First-principles data

Calculations on CaPtP (I41md) with r2SCAN meta-GGA yield an E above hull of 22 meV per atom, an energy of cohesion of 4.98 eV atom⁻¹, a density of states at the Fermi level of 0.35 per eV per atom, a bare linear specific-heat coefficient γ_b of 2.46 mJ/(mol K²), a theoretical density of 7.49 g cm⁻³ and a ΔE_f with SOC of -1.253 eV atom⁻¹.
With r2SCAN meta-GGA, we obtain for PdSi2 (Fm-3m) an E above hull of 196 meV per atom, an energy of cohesion of 4.62 eV atom⁻¹, a density of states at the Fermi level of 0.28 per eV per atom, a bare linear specific-heat coefficient γ_b of 1.95 mJ/(mol K²) and a theoretical density of 5.63 g cm⁻³.
With r2SCAN meta-GGA, we obtain for La2O3 (lanthanum oxide) (R-3c) a heat capacity at 50 K and constant volume of 23.5 J/(mol K), a heat capacity at 100 K and constant volume of 57.5 J/(mol K), a heat capacity at 200 K and constant volume of 95.0 J/(mol K), a heat capacity at 298 K and constant volume of 109.0 J/(mol K), a heat capacity at 600 K and constant volume of 120.5 J/(mol K) and a heat capacity at 1000 K and constant volume of 123.0 J/(mol K). In the lab, La2O3 (P-3m1) shows a heat capacity of 107.3 J/(mol K) (300.3 K).
With PBEsol+DMFT, we obtain for the (0001) surface of Cr3N2 (R-3c) (9.4 Å film) a Sommerfeld parameter γ of 12.995 mJ/(mol K²).
With r2SCAN meta-GGA, we obtain for MgHfCu4 (F-43m) an E above hull of 8 meV per atom, an energy of cohesion of 4.09 eV atom⁻¹, a density of states at the Fermi level of 0.28 per eV per atom, a bare linear specific-heat coefficient γ_b of 4.02 mJ/(mol K²), a theoretical density of 8.96 g cm⁻³ and a ΔE_f with SOC of -0.146 eV atom⁻¹.
With r2SCAN+rVV10, we obtain for a-Al0.49Si0.32P0.19O1.85 (remark: a learned potential made the glass) a S_vib at T = 300 K of 1.70 k_B per atom and a ZPVE of 100 meV per atom.
With r2SCAN meta-GGA, we obtain for Sc7Ni3 (P6_3mc) an E above hull of 44 meV per atom, an energy of cohesion of 4.48 eV atom⁻¹, a density of states at the Fermi level of 1.29 per eV per atom, a bare linear specific-heat coefficient γ_b of 30.4 mJ/(mol K²) and a theoretical density of 4.09 g cm⁻³.
Calculations on MnAu6 (P4/mmm) with r2SCAN meta-GGA yield an E above hull of 70 meV per atom, an energy of cohesion of 3.47 eV atom⁻¹, a density of states at the Fermi level of 0.31 per eV per atom, a bare linear specific-heat coefficient γ_b of 5.18 mJ/(mol K²), a theoretical density of 15.79 g cm⁻³ and a ΔE_f with SOC of -0.078 eV atom⁻¹.
Calculations on BaSrPd (Imma) with r2SCAN meta-GGA yield an E above hull of 30 meV per atom, an energy of cohesion of 3.07 eV atom⁻¹, a density of states at the Fermi level of 0.57 per eV per atom, a bare linear specific-heat coefficient γ_b of 4.02 mJ/(mol K²) and a theoretical density of 4.29 g cm⁻³.
With PBEsol+DMFT, we obtain for NiPtLi12 (P2/m) a Sommerfeld parameter γ of 13.90 mJ/(mol K²).
Calculations on NaZn(CO3)(OH) (Pc) with r2SCAN meta-GGA yield a S_vib at 50 K of 12.8 J/(mol K), a S_vib at 100 K of 44.0 J/(mol K), a S_vib at 200 K of 101.6 J/(mol K), a S_vib at 298 K of 147.2 J/(mol K), a S_vib at 600 K of 248.8 J/(mol K) and a S_vib at 1000 K of 336.0 J/(mol K).
Calculations on Cu-substituted NiIn (4 of 12 Ni sites) with r2SCAN meta-GGA yield a relative volume change upon formation from the pure elements of -6.26 %, a heat of formation (ΔH_form) of -0.183 eV/atom and an energy above the convex hull of competing phases of 0.0020 eV/atom.